DFT results

Ag8 As3 S16 Sb5 (space group P1) | DFT-r2SCAN | hole eff. mass (9° from bc-plane normal): 0.55 m_0 | hole band mass in a direction inclined at 3° to [001]: 1.6 m_0 | effective hole mass at 9 degrees from the direction perpendicular to the a–c plane: 3.8 m_0
B1 O9 Tb3 W1 (space group P6₃) | DFT-r2SCAN | hole eff. mass (ab plane): 8.0 m_0 | hole effective mass along the c axis: 1.6 m_0
C₂₄H₂₄N₂O₂ (space group P1̄) | r2SCAN+rVV10 | m*h (16° off [101]): 2.5 m_0 | m*h (29° off [101̄]): 5.2 m_0 | effective hole mass at 22 degrees from the direction perpendicular to the a–c plane: 14 m_0
Ni1 Rb2 S2 (space group Immm) | r2SCAN+rVV10 | hole mass along the a-axis: 1.3 m_0 | mh* along b: 2.4 m_0 | hole effective mass along the c axis: 21 m_0